SrCa7Mn6Ti2O24 in Amm2 / r²SCAN+U / electrons per atom (filled shells, Mn 3d) 4.8 / band centre from the valence band top (filled shells, Mn 3d) -4.08 eV / electrons per atom (filled shells, Ti 3d) 2.0 / band centre from the valence band top (filled shells, Ti 3d) -3.35 eV / electrons per atom (filled shells, O 2p) 5.1 / band centre from the valence band top (filled shells, O 2p) -2.36 eV
orthorhombic ZrTi2Sn in Cmcm, #63 / r2SCAN / electrons per atom (filled shells, Zr 4d) 3.1 / band centre from the Fermi level (filled shells, Zr 4d) -1.55 eV / electrons per atom (filled shells, Ti 3d) 2.9 / band centre from the Fermi level (filled shells, Ti 3d) -1.27 eV / electrons per atom (filled shells, Sn 5s) 1.3 / band centre from the Fermi level (filled shells, Sn 5s) -7.92 eV